Calculated properties

[DFT (PBEsol)] ordered Mg0.75Zn0.25Cl2 (C2, #5): bulk modulus K = 4 GPa
[PET-OMAD-S (machine-learned potential)] Cu3Au5 (P4/mmm, #123): bulk modulus K = 156 GPa
[Stillinger-Weber (force field)] Zn4CdSe2Te3 (R3m, #160): bulk modulus K = 62 GPa
[r2SCAN meta-GGA] Zn9Au2Sr (I41/amd, #141): bulk modulus K = 90 GPa